{"formula": "MgSnAsP", "sg": "I212121", "xc": "HSEsol", "cell volume [Å³]": 410.9, "number of atoms in the cell": 16}
{"formula": "Cd2Zn3Te5", "sg": "I-4m2", "xc": "DFT-PBEsol", "cell volume [Å³]": 606.3, "number of formula units Z": 2}